First-principles data

| compound | symmetry | method | result |
|---|---|---|---|
| VRhIrGa | I-4m2 | r2SCAN | field gradient Vzz (V) 4.27 ×10²¹ V/m²; field gradient's asymmetry (V) 0.01; quadrupole coupling size (V) 5.37 MHz; highest NQR line (V) 1.15 MHz; field gradient Vzz (Rh) 3.27 ×10²¹ V/m²; field gradient's asymmetry (Rh) 0.01 |
| MgMnGaO4 | P4_122 | r²SCAN+U | field gradient Vzz (Mg) 1.80 ×10²¹ V/m²; field gradient's asymmetry (Mg) 0.15; quadrupole coupling size (Mg) 8.68 MHz; highest NQR line (Mg) 2.59 MHz; field gradient Vzz (Mn) -4.47 ×10²¹ V/m²; field gradient's asymmetry (Mn) 0.30 |
| K2LiGaAs2 | Cmce | r2SCAN | field gradient Vzz (Li) 0.049 ×10²¹ V/m²; field gradient's asymmetry (Li) 0.11; quadrupole coupling size (Li) 0.047 MHz; highest NQR line (Li) 0.024 MHz; field gradient Vzz (Ga) 0.62 ×10²¹ V/m²; field gradient's asymmetry (Ga) 0.97 |
| SmCoGe2 | Cmcm | r2SCAN | field gradient Vzz (Co) 0.60 ×10²¹ V/m²; field gradient's asymmetry (Co) 0.80; quadrupole coupling size (Co) 6.08 MHz; highest NQR line (Co) 1.22 MHz |